Q: What does r2SCAN meta-GGA give for Ca$_2$PaPuO$_8$ in Cmmm, no. 65?
A: The hole eff. mass (a direction) is 0.66 m_0, the c-axis hole effective mass is 7.8 m_0 and the effective mass of holes in the b direction is 22 m_0.